Q: What does optB88-vdW give for a Hf atom occupying a Sc lattice site (site 1 of 3) in trigonal Sc3ZrGe2C2 (space group P3m1) (1 in 12) (remark: doubtful: it includes the strain energy of another functional's geometry)?
A: The substitution energy is -0.3 eV.

Q: What does HSE06 hybrid DFT give for a Ca atom occupying a Sr lattice site in tetragonal BaSr2AlO4F (space group I4/mcm) (1 in 8)?
A: The substitution energy is -0.1 eV.

Task: estimate the DFT (PBEsol) result for a Pb atom occupying an Ag lattice site in tetragonal Zr2Ag (space group I4/mmm) (1 in 9).
Answer: substitution energy 0.1 eV

Task: estimate the r2SCAN meta-GGA result for a Cd atom occupying a Zn lattice site in tetragonal MgAuZn2 (space group I4/mmm) (1 in 16).
Answer: substitution energy 0.2 eV

Q: What does r2SCAN meta-GGA give for a Cu atom occupying a Cd lattice site in orthorhombic Ca2CdAsSb (space group Cmc21) (1 in 6) (remark: doubtful)?
A: The substitution energy is 0.9 eV.

Task: estimate the PET-MAD-S 1.6 (machine-learned potential) result for a substitutional I atom in cubic elemental selenium (space group Pm-3m) (1 in 32).
Answer: substitution energy 0.6 eV

Q: What does DFT (PBEsol) give for a Hg atom occupying an Al lattice site (next to 3 P and 1 Si) in trigonal AlSiP (space group P3m1) (1 in 18)?
A: The substitution energy is 1.9 eV.

Q: What does vdW-DF2 give for a Cl atom occupying an O lattice site in hexagonal Zr3O (space group P6322) (1 in 6)?
A: The substitution energy is 4.9 eV.

Q: What does r2SCAN meta-GGA give for Al substituting for Ga in MnCoGa2 (space group I4/mmm) (1 in 16) (remark: doubtful: it relaxed to a cell whose proportions differ from the given one's by over 8%)?
A: The substitution energy is -0.3 eV.

Q: What does DFT (PBEsol) give for a Hf atom occupying an Y lattice site (10-fold site) in monoclinic Y2NiGe6 (space group Pm) (1 in 8)?
A: The substitution energy is 0.9 eV.

Task: estimate the r²SCAN+D3(BJ) result for an As atom occupying a Se lattice site (site 2 of 2) in monoclinic niobium(IV) selenide (space group Cm) (1 in 24).
Answer: substitution energy 1.6 eV

Task: estimate the DFT (PBEsol) result for a Ga atom occupying a Si lattice site (site 6 of 9) in trigonal Sn2Si9C (space group P3m1) (1 in 27).
Answer: substitution energy 0.1 eV

Q: What does DFT (PBEsol) give for a Mg atom occupying a Ca lattice site in orthorhombic SrCaInN (space group Cmcm) (1 in 8)?
A: The substitution energy is 0.4 eV.

Task: estimate the HSE06 hybrid DFT result for Cd substituting for In (next to 3 As and 1 P) in In4GaP2As3 (space group C2) (1 in 12) (remark: doubtful: it includes the strain energy of another functional's geometry).
Answer: substitution energy 1.3 eV

Q: What does MACE-MPA-0 (machine-learned potential) give for Ga substituting for Ge in GeBiTe3 (space group P-1) (1 in 6)?
A: The substitution energy is -0.3 eV.

Q: What does r2SCAN meta-GGA give for a vanadium atom occupying a Hf lattice site in rhombohedral Hf6O (space group R-3) (1 in 24)?
A: The substitution energy is 1.2 eV.

Q: What does HSE06 hybrid DFT give for an In atom occupying a Cd lattice site (next to 2 S and 2 Se) in orthorhombic ordered Cd0.75Zn0.25S0.75Se0.25 (space group Amm2) (1 in 12)?
A: The substitution energy is 1.1 eV.

Q: What does HSE06 hybrid DFT give for a Pb atom occupying a Si lattice site in hexagonal La2PdSi3 (space group P6/mmm) (1 in 12)?
A: The substitution energy is 1.4 eV.

Task: estimate the r2SCAN meta-GGA result for a La atom occupying a Ba lattice site in orthorhombic BaCaZnSe3 (space group Cmcm) (1 in 6).
Answer: substitution energy 1.3 eV

Q: What does r²SCAN+rVV10 give for Sb substituting for W in WMo2Se2Te4 (space group P-6m2) (1 in 4)?
A: The substitution energy is 3.0 eV.

Task: estimate the r2SCAN meta-GGA result for an Ag atom occupying a Pd lattice site in rhombohedral Sc4RhPd2Ga (space group R-3m) (1 in 8).
Answer: substitution energy 1.3 eV

Q: What does r2SCAN meta-GGA give for a Ti atom occupying a Nb lattice site (site 1 of 4) in orthorhombic Nb6WIr (space group Amm2) (1 in 24)?
A: The substitution energy is 0.1 eV.

Task: estimate the PET-MAD-S 1.6 (machine-learned potential) result for a B atom occupying a C lattice site in hexagonal Hf4C2SbTe (space group P-6m2) (1 in 8).
Answer: substitution energy 0.5 eV

Q: What does HSE06 hybrid DFT give for a Nb atom occupying a Zr lattice site in tetragonal Zr2Ag3 (space group I4/mmm) (1 in 10)?
A: The substitution energy is 1.0 eV.